Within r²SCAN with spin–orbit coupling, holes in SbO2 (Pnna) is found to have a highest power factor over relaxation time (300 K) of 10 ×10¹⁰ W/(m K² s), a highest power factor over relaxation time (600 K) of 17 ×10¹⁰ W/(m K² s) and a highest power factor over relaxation time (900 K) of 19 ×10¹⁰ W/(m K² s).